DFT results

Task: estimate the r2SCAN+rVV10 result for KTl2NbO4 (space group Pmn21).
Answer: Nb–O nearest-neighbor distance 1.84 Å, Tl–O nearest-neighbor distance 2.40 Å and K–O nearest-neighbor distance 2.59 Å

Q: What does r2SCAN+rVV10 give for KSnP (space group R3m)?
A: The Sn–P nearest-neighbor distance is 2.62 Å and the K–P nearest-neighbor distance is 3.20 Å.